DFT results

At the r2SCAN meta-GGA level, Cu2PtZrO5 [C2] shows a conventional cell volume of 492.1 Å³ and a number of formula units Z of 4.

At the r2SCAN+rVV10 level, Tl5SrTiVS8 [P2, monoclinic] shows a conventional cell volume of 422.6 Å³ and a number of atoms in the cell of 16.

At the DFT (PBEsol) level, Zr3C [Immm] shows a conventional cell volume (8 atoms) of 149.1 Å³ and a volume per atom of 18.63 Å³.

According to HSE06 hybrid DFT, Ba3Pt [R-3, rhombohedral] has a conventional cell volume (hexagonal axes, 24 atoms) of 1266 Å³.